## EuRuOsP₂ in I4̄m2, no. 119
r2SCAN results
distance to the convex hull: 0.0 meV atom⁻¹
cohesive energy Ec: 5.61 eV atom⁻¹
DOS at the Fermi level: 0.45 per eV per atom
γ_bare: 5.30 mJ/(mol K²)
ρ_calc: 9.55 g/cm3
ΔEf with SOC: -0.929 eV atom⁻¹

## Ba6MgAg2 in Immm
r2SCAN results
distance to the convex hull: 3 meV atom⁻¹
cohesive energy Ec: 2.32 eV atom⁻¹
DOS at the Fermi level: 0.81 per eV per atom
γ_bare: 17.10 mJ/(mol K²)
ρ_calc: 4.26 g/cm3

## jimboite (manganese orthoborate) (Mn3(BO3)2)
r2SCAN+U results
constant-volume heat capacity at 50 K: 25 J/(mol K)
constant-volume heat capacity at 100 K: 79 J/(mol K)
constant-volume heat capacity at 200 K: 148 J/(mol K)
constant-volume heat capacity at 298 K: 186 J/(mol K)
constant-volume heat capacity at 600 K: 239 J/(mol K)
constant-volume heat capacity at 1000 K: 260 J/(mol K)

## MgHf₅Co₆ in Immm, no. 71
r2SCAN results
distance to the convex hull: 3 meV atom⁻¹
cohesive energy Ec: 5.50 eV atom⁻¹
DOS at the Fermi level: 0.32 per eV per atom
γ_bare: 9.0 mJ/(mol K²)
ρ_calc: 11.35 g/cm3
ΔEf with SOC: -0.355 eV atom⁻¹

## La₃MgPd₈ in R3m, no. 160
r2SCAN results
distance to the convex hull: 53 meV atom⁻¹
cohesive energy Ec: 4.63 eV atom⁻¹
DOS at the Fermi level: 0.37 per eV per atom
γ_bare: 10.4 mJ/(mol K²)
ρ_calc: 9.24 g/cm3

## Nb4V2Mo3 in P-3m1
r2SCAN results
distance to the convex hull: 56 meV atom⁻¹
cohesive energy Ec: 5.83 eV atom⁻¹
DOS at the Fermi level: 0.90 per eV per atom
γ_bare: 19.08 mJ/(mol K²)
ρ_calc: 8.67 g/cm3

## LaScZnGa in F-43m
r2SCAN results
distance to the convex hull: 89 meV atom⁻¹
cohesive energy Ec: 3.53 eV atom⁻¹
DOS at the Fermi level: 0.76 per eV per atom
γ_bare: 7.12 mJ/(mol K²)
ρ_calc: 5.81 g/cm3

## InSbSeS2 in R3m
r2SCAN+rVV10, harmonic results
r2SCAN first phonon gap ω_top/ω_bottom (no gap = 1): 1
DFT-r2SCAN zero point energy: 28.2 meV atom⁻¹
r2SCAN vibrational entropy at 298 K: 187.0 J/(mol K)

## Rb₄Ce₃InS₈ in R3̄m, no. 166
r2SCAN+rVV10 results
distance to the convex hull: 50 meV atom⁻¹
cohesive energy Ec: 4.57 eV atom⁻¹
DOS at the Fermi level: 0.31 per eV per atom
γ_bare: 11.7 mJ/(mol K²)
ρ_calc: 4.12 g/cm3

## Sc8FeCu2 in C2/m
PBEsol+DMFT results
linear specific heat coefficient γ: 15.20 mJ/(mol K²)

## RuPd₂Pt₉ in P4/mmm, no. 123
r2SCAN results
distance to the convex hull: 9 meV atom⁻¹
cohesive energy Ec: 5.49 eV atom⁻¹
DOS at the Fermi level: 1.45 per eV per atom
γ_bare: 41.0 mJ/(mol K²)
ρ_calc: 18.95 g/cm3
ΔEf with SOC: -0.017 eV atom⁻¹

## Au₇Sb₃ in Immm, no. 71
r2SCAN results
distance to the convex hull: 56 meV atom⁻¹
cohesive energy Ec: 3.13 eV atom⁻¹
DOS at the Fermi level: 0.38 per eV per atom
γ_bare: 8.9 mJ/(mol K²)
ρ_calc: 13.27 g/cm3
ΔEf with SOC: 0.033 eV atom⁻¹

## Co₃Si in Pm3̄m, no. 221, -0.75% biaxial strain parallel to (111)
PBEsol+DMFT results
linear specific heat coefficient γ: 30.472 mJ/(mol K²)

## PtZn5 in C2/m
r2SCAN results
distance to the convex hull: 54 meV atom⁻¹
cohesive energy Ec: 2.44 eV atom⁻¹
DOS at the Fermi level: 0.22 per eV per atom
γ_bare: 3.12 mJ/(mol K²)
ρ_calc: 10.34 g/cm3
ΔEf with SOC: -0.260 eV atom⁻¹

## Ca₂Pd₄Ge₃Bi in P4̄m2, no. 115
r2SCAN results
distance to the convex hull: 87 meV atom⁻¹
cohesive energy Ec: 4.08 eV atom⁻¹
DOS at the Fermi level: 0.41 per eV per atom
γ_bare: 9.7 mJ/(mol K²)
ρ_calc: 7.65 g/cm3
ΔEf with SOC: -0.617 eV atom⁻¹

## Ti₆Pt₇Al₁₆ in Fm3̄m, no. 225
r2SCAN results
distance to the convex hull: 0.0 meV atom⁻¹
cohesive energy Ec: 5.20 eV atom⁻¹
DOS at the Fermi level: 0.32 per eV per atom
γ_bare: 22.0 mJ/(mol K²)
ρ_calc: 7.70 g/cm3
ΔEf with SOC: -0.877 eV atom⁻¹

## HfPtIn in P6̄2c, no. 190
r2SCAN results
distance to the convex hull: 1 meV atom⁻¹
cohesive energy Ec: 5.68 eV atom⁻¹
DOS at the Fermi level: 0.33 per eV per atom
γ_bare: 2.31 mJ/(mol K²)
ρ_calc: 14.12 g/cm3
ΔEf with SOC: -0.865 eV atom⁻¹

## yttrium palladium borocarbide (YPd2B2C) in I4/mmm, no. 139
PBEsol+DMFT results
linear specific heat coefficient γ: 7.704 mJ/(mol K²)

## Ba₂CoAu in R3m, no. 160, constrained to the Ba₂IrAu lattice
PBEsol+DMFT results
linear specific heat coefficient γ: 31.112 mJ/(mol K²)

## Ti₂RuRh in Fm3̄m, no. 225
r2SCAN results
minimum optical phonon frequency ω_min at the Γ point (imaginary modes negative): 177.5 cm^-1
mean linear thermal expansivity at 300 K: 8.269 10⁻⁶/K
Grüneisen constant γ at 300 K: 1.988
molar heat capacity at constant pressure and 300 K: 96.60 J/(mol K)
entropy at 298.15 K: 123.12 J/(mol K)

## MgPd₄In in Cmmm, no. 65
r2SCAN results
distance to the convex hull: 70 meV atom⁻¹
cohesive energy Ec: 3.95 eV atom⁻¹
DOS at the Fermi level: 0.34 per eV per atom
γ_bare: 4.86 mJ/(mol K²)
ρ_calc: 9.82 g/cm3

## Sn₂AsSe in I4₁/amd, no. 141
r2SCAN+rVV10 results
distance to the convex hull: 49 meV atom⁻¹
cohesive energy Ec: 3.41 eV atom⁻¹
DOS at the Fermi level: 0.35 per eV per atom
γ_bare: 3.28 mJ/(mol K²)
ρ_calc: 6.49 g/cm3
ΔEf with SOC: -0.230 eV atom⁻¹

## K₂AuSb in Cmcm, no. 63
r2SCAN+rVV10 results
constant-volume heat capacity at 50 K: 58.0 J/(mol K)
constant-volume heat capacity at 100 K: 84.4 J/(mol K)
constant-volume heat capacity at 200 K: 95.6 J/(mol K)
constant-volume heat capacity at 298 K: 97.6 J/(mol K)
constant-volume heat capacity at 600 K: 99.2 J/(mol K)
constant-volume heat capacity at 1000 K: 99.6 J/(mol K)

## Ca₃Pd₂Zn₂As₄ in P3̄m1, no. 164
r2SCAN results
distance to the convex hull: 22 meV atom⁻¹
cohesive energy Ec: 3.56 eV atom⁻¹
DOS at the Fermi level: 0.36 per eV per atom
γ_bare: 9.2 mJ/(mol K²)
ρ_calc: 5.43 g/cm3

## TaCuSi in Pnma, no. 62
r2SCAN results
distance to the convex hull: 15 meV atom⁻¹
cohesive energy Ec: 5.93 eV atom⁻¹
DOS at the Fermi level: 0.09 per eV per atom
γ_bare: 0.66 mJ/(mol K²)
ρ_calc: 10.96 g/cm3
ΔEf with SOC: -0.421 eV atom⁻¹

## Nb14WSb in Cmmm
r2SCAN results
distance to the convex hull: 46 meV atom⁻¹
cohesive energy Ec: 6.34 eV atom⁻¹
DOS at the Fermi level: 1.00 per eV per atom
γ_bare: 37.6 mJ/(mol K²)
ρ_calc: 9.25 g/cm3
ΔEf with SOC: -0.050 eV atom⁻¹

## LaPd2PtP in P4/nmm
r2SCAN results
distance to the convex hull: 0.0 meV atom⁻¹
cohesive energy Ec: 5.31 eV atom⁻¹
DOS at the Fermi level: 0.39 per eV per atom
γ_bare: 4.55 mJ/(mol K²)
ρ_calc: 10.35 g/cm3
ΔEf with SOC: -1.058 eV atom⁻¹

## Ta3FeNi in Cmmm, 1 + 1 superlattice
PBEsol+DMFT results
linear specific heat coefficient γ: 25.090 mJ/(mol K²)

## dititanium carbide (Ti2C) in P3̄1m, no. 162, constrained to the W₂C lattice
PBEsol+DMFT results
linear specific heat coefficient γ: 13.080 mJ/(mol K²)

## SrAlON in Pca21
r2SCAN results
constant-volume heat capacity at 50 K: 13.6 J/(mol K)
constant-volume heat capacity at 100 K: 32.0 J/(mol K)
constant-volume heat capacity at 200 K: 58.8 J/(mol K)
constant-volume heat capacity at 298 K: 74.0 J/(mol K)
constant-volume heat capacity at 600 K: 91.6 J/(mol K)
constant-volume heat capacity at 1000 K: 96.4 J/(mol K)

## zinc dichloride (ZnCl2) in P3̄m1, no. 164
r2SCAN+rVV10, harmonic, at constant volume results
Cv (r2SCAN, harmonic, T = 298 K): 70.2 J/(mol K)
lab value: ZnCl2 (phase not stated): heat capacity 17.05 cal/(mol K) (298.15 K)

## ScNiPtZn in I4̄m2, no. 119
r2SCAN results
distance to the convex hull: 52 meV atom⁻¹
cohesive energy Ec: 4.69 eV atom⁻¹
DOS at the Fermi level: 0.33 per eV per atom
γ_bare: 3.12 mJ/(mol K²)
ρ_calc: 10.35 g/cm3
ΔEf with SOC: -0.723 eV atom⁻¹